Ni4DyAs2 (#136) | DFT (r2SCAN) | density of states at the Fermi energy: 0.72 per eV per atom